Calculated properties

Formula & Method & Remark & Result \\
\hline
CaSn$_{0.75}$Hf$_{0.25}$O$_{3}$–lead metastannate heterointerface, (001) orientation, at the in-plane lattice constant of NdScO$_{3}$ & a dielectric-dependent hybrid with spin–orbit coupling & - & valence band lineup (CaSn0.75Hf0.25O3 measured from PbSnO3) -1.284 eV; theoretical E$_{g}$(CaSn0.75Hf0.25O3) 5.492 eV; theoretical E$_{g}$(PbSnO$_{3}$) 3.064 eV \\
Al$_{0.75}$In$_{0.25}$N–In$_{0.1875}$Al$_{0.375}$Ga$_{0.4375}$N heterointerface, (0001) orientation, at the in-plane lattice constant of ZnO & HSE06 with spin–orbit coupling & this method failed a lab check: barrier for holes & valence band lineup (Al0.75In0.25N measured from In0.1875Al0.375Ga0.4375N) -0.166 eV \\